Calculated properties

Compound  Symmetry  Method  Unit cell volume [Å³]  Number of formula units Z
SrMnCr2O8  P-3m1  r²SCAN+U  178.7  1